Calculated properties

Task: estimate the PBEsol result for Hf₅C₄Se (R3̄m, No. 166).
Answer: unit-cell volume (hexagonal axes) 408.0 Å³ and number of atoms in the cell 30

Q: What does PBEsol give for Al₂Mo₃Ta₃C₄ (P3m1, No. 156)?
A: The cell volume is 151.3 Å³ and the number of formula units Z is 1.

Task: estimate the HISS result for SnNbTiHf (P4mm, No. 99).
Answer: volume of the conventional unit cell (Z = 1) 77.38 Å³

Q: What does PBEsol give for SnPb₄Se₃Te₂ (R3m, No. 160)?
A: The unit cell volume (hexagonal axes, 30 atoms) is 896.4 Å³ and the volume per atom is 29.88 Å³.

Task: estimate the r2SCAN result for Zr2NbBeB5 (P3m1).
Answer: cell volume (Z = 2) 184.0 Å³

Q: What does optB88-vdW give for RuIrSi₂ (Pmn2₁, No. 31)?
A: The cell volume V is 112.0 Å³, the number of formula units Z is 2 and the volume per atom is 14.00 Å³.

Task: estimate the r²SCAN+rVV10 result for TcPtCl₆ (C2/m, No. 12).
Answer: unit cell volume (16 atoms) 383.7 Å³ and volume per atom 23.98 Å³

Q: What does LDA give for CaScLi2Ga2 (P-3m1)?
A: The cell volume is 115.6 Å³ and the number of formula units Z is 1.

Task: estimate the r²SCAN+rVV10 result for Ni₄SiGe (Pmn2₁, No. 31).
Answer: volume of the conventional unit cell 132.2 Å³, number of formula units Z 2 and volume per atom 11.02 Å³

Task: estimate the r²SCAN+rVV10 result for BiLi₃HS₄ (P6̄m2, No. 187).
Answer: unit cell volume (Z = 2) 315.0 Å³ and volume per atom 17.50 Å³

Task: estimate the LDA result for V2Ru (P-3m1).
Answer: unit cell volume 76.42 Å³ and number of formula units Z 2

Q: What does rVV10 give for MoRe₂S₃Se₂Te (Cm, No. 8)?
A: The unit cell volume is 378.4 Å³, the number of atoms in the cell is 18 and the volume per atom is 21.02 Å³.

Task: estimate the r²SCAN+rVV10 result for Ga₁₈La₁₂Cs₅Ge₁₀ (Pmm2, No. 25).
Answer: unit cell volume 1323 Å³ and number of formula units Z 1

Q: What does r²SCAN+rVV10 give for InTe2 (C2/m)?
A: The cell volume is 390.8 Å³, the number of atoms in the cell is 12 and the volume per atom is 32.57 Å³.

Task: estimate the PBE result for InAuAsCl (Pmn2₁, No. 31).
Answer: unit cell volume 196.4 Å³ and number of formula units Z 2

Task: estimate the rev-vdW-DF2 result for 3C-SiC (F4̄3m, No. 216).
Answer: cell volume 83.59 Å³ and number of atoms in the cell 8

Task: estimate the r2SCAN result for ordered RhCd₀.₅Zn₁.₅ (Cmmm, No. 65).
Answer: volume of the conventional unit cell (12 atoms) 173.2 Å³

Task: estimate the LDA result for AlGaNi₂ (P4/mmm, No. 123).
Answer: volume of the conventional unit cell 45.56 Å³, number of formula units Z 1 and volume per atom 11.39 Å³

Task: estimate the r²SCAN+rVV10 result for InHf₂O (R3m, No. 160).
Answer: conventional cell volume (hexagonal axes, Z = 3) 197.6 Å³ and volume per atom 16.47 Å³

Task: estimate the PBEsol result for zircon-type ScPO4 (I41/amd).
Answer: unit cell volume 251.0 Å³ and number of atoms in the cell 24

Q: What does r²SCAN+rVV10 give for Ga₂SSe₂ (I4₁md, No. 109)?
A: The volume of the conventional unit cell is 539.2 Å³ and the number of formula units Z is 4.

Q: What does LDA give for AgK₂Cl (Cmcm, No. 63)?
A: The cell volume is 487.1 Å³ and the number of atoms in the cell is 16.

Q: What does r2SCAN give for Ta₉Pb₁₂O₂₀F₂₉ (I4/m, No. 87)?
A: The unit cell volume is 2043 Å³, the number of formula units Z is 2 and the volume per atom is 14.59 Å³.

Task: estimate the PBEsol result for La₄Sr₄Ba (I4/mmm, No. 139).
Answer: volume of the unit cell 763.0 Å³ and number of formula units Z 2

Q: What does rev-vdW-DF2 give for hexagonal ReB₂?
A: The unit cell volume (6 atoms) is 54.72 Å³.

Q: What does PET-OMat-S (machine-learned potential) give for NiCoFeMn (I4̄m2, No. 119)?
A: The unit cell volume is 88.56 Å³ and the number of atoms in the cell is 8.

Q: What does r2SCAN give for Ir₂ScO₆ (P3̄1m, No. 162)?
A: The cell volume V is 102.0 Å³ and the number of atoms in the cell is 9.

Q: What does SevenNet-0 (machine-learned potential) give for GaPd₂La (P6₃/mmc, No. 194)?
A: The unit cell volume (8 atoms) is 166.6 Å³.

Q: What does r²SCAN+D3(BJ) give for TaHf₂Se₄Te₂ (P3m1, No. 156)?
A: The volume of the conventional unit cell is 232.6 Å³ and the number of atoms in the cell is 9.

Q: What does r2SCAN give for Ag₃Mg₃Sc₂ (R3m, No. 160)?
A: The unit cell volume (hexagonal axes) is 469.9 Å³ and the number of formula units Z is 3.

Q: What does r²SCAN+rVV10 give for Al₅NiTi (Cm, No. 8)?
A: The unit-cell volume is 210.5 Å³ and the number of atoms in the cell is 14.

Task: estimate the r2SCAN result for Tl2OsF6 (C2/m).
Answer: unit-cell volume (Z = 2) 296.3 Å³ and volume per atom 16.46 Å³